Calculations on Pd(NH₃)₄Cl₂·4NH₃ (P2₁/c) with r²SCAN+rVV10 yield an effective mass of electrons of 8.40 m0.
With r²SCAN, we obtain for Mg4Nb2O9 (P-3c1) an effective mass of electrons of 1.70 m0.